{"compound": "LiAg₂Br₃", "space_group": "Cmmm", "method": "PET-OMat-S (machine-learned potential)", "volume of the unit cell [Å³]": 577.5, "number of atoms in the cell": 24}
{"compound": "NaCl-type ScS", "method": "PBE", "volume of the unit cell (8 atoms) [Å³]": 142.3, "volume per atom [Å³]": 17.78}
{"compound": "ThRhP", "space_group": "F4̄3m", "method": "PBEsol", "volume of the unit cell (Z = 4) [Å³]": 255.4, "volume per atom [Å³]": 21.29}
{"compound": "CaMgW₂O₈", "space_group": "I4̄", "method": "M06-SX", "volume of the unit cell (24 atoms) [Å³]": 291.2}
{"compound": "GdIr₂Ga₂", "space_group": "I4/mmm", "method": "PBEsol", "volume of the unit cell [Å³]": 175.6, "number of formula units Z": 2}
{"compound": "ZrIrSn", "space_group": "P-62m", "method": "r2SCAN", "volume of the unit cell (9 atoms) [Å³]": 173.7}
{"compound": "FrTl₃Cl₈", "space_group": "P3̄m1", "method": "r²SCAN+rVV10", "volume of the unit cell [Å³]": 518.4, "number of formula units Z": 1}
{"compound": "In₂AlBN₄", "space_group": "P6̄m2", "method": "SevenNet-0 (machine-learned potential)", "volume of the unit cell [Å³]": 98.61, "number of formula units Z": 1}
{"compound": "HfTiGe2Si2", "space_group": "C2", "method": "r2SCAN", "volume of the unit cell [Å³]": 190.7, "number of atoms in the cell": 12}
{"compound": "Ru₃Ir₂Ag", "space_group": "P3m1", "method": "r2SCAN", "volume of the unit cell [Å³]": 85.85, "number of atoms in the cell": 6, "volume per atom [Å³]": 14.31}
{"compound": "Ti₇Fe₅Co", "space_group": "Cm", "method": "PBEsol", "volume of the unit cell (Z = 2) [Å³]": 342.3}
{"compound": "Ag2GeS3", "space_group": "Cc", "method": "HSEsol", "volume of the unit cell (24 atoms) [Å³]": 510.0, "volume per atom [Å³]": 21.25}
{"compound": "Ga₂GeO₅", "space_group": "I4₁/amd", "method": "r2SCAN", "volume of the unit cell (Z = 4) [Å³]": 370.9}
{"compound": "K₂PdO₂", "space_group": "Immm", "method": "rSCAN", "volume of the unit cell (10 atoms) [Å³]": 170.7}
{"compound": "In₂Sn₂Bi", "space_group": "P3̄m1", "method": "r²SCAN+rVV10", "volume of the unit cell (Z = 1) [Å³]": 137.2}
{"compound": "PtSi", "space_group": "Pmmn", "method": "PBEsol", "volume of the unit cell (Z = 2) [Å³]": 58.15}
{"compound": "Zr₂GaC", "space_group": "P6₃/mmc", "method": "r2SCAN", "volume of the unit cell (Z = 2) [Å³]": 136.1}
{"compound": "LuRbO₂", "space_group": "R3̄m", "method": "HSE06", "volume of the unit cell (hexagonal axes, Z = 3) [Å³]": 225.0, "volume per atom [Å³]": 18.75}
{"compound": "MgTiN2", "space_group": "I41/amd", "method": "r2SCAN", "volume of the unit cell [Å³]": 155.0, "number of formula units Z": 4}
{"compound": "Ti2FeIr2CuGa2", "space_group": "P-4m2", "method": "BEEF-vdW", "volume of the unit cell [Å³]": 113.2, "number of atoms in the cell": 8}
{"compound": "Ti₂TaNbRu₄", "space_group": "P4/mmm", "method": "MACE-MPA-0 (machine-learned potential)", "volume of the unit cell [Å³]": 121.8, "number of formula units Z": 1}
{"compound": "SrCoMgGa₂", "space_group": "P4/mmm", "method": "TM", "volume of the unit cell [Å³]": 100.9, "number of atoms in the cell": 5, "volume per atom [Å³]": 20.18}
{"compound": "ZrTa₂C₃", "space_group": "I4/mmm", "method": "LDA", "volume of the unit cell (Z = 2) [Å³]": 135.9}
{"compound": "Li₂MnSnO₄", "space_group": "I4̄m2", "method": "r2SCAN", "volume of the unit cell [Å³]": 165.4, "number of atoms in the cell": 16}